{"formula": "As₂GeSe₃", "sg": "P4₁2₁2, #92", "xc": "r²SCAN+rVV10", "cell volume (24 atoms) [Å³]": 675.1, "volume per atom [Å³]": 28.13}
{"formula": "silver gallium disulfide", "sg": "P-4m2, #115", "xc": "DFT (PBEsol)", "cell volume [Å³]": 83.51, "number of formula units Z": 1}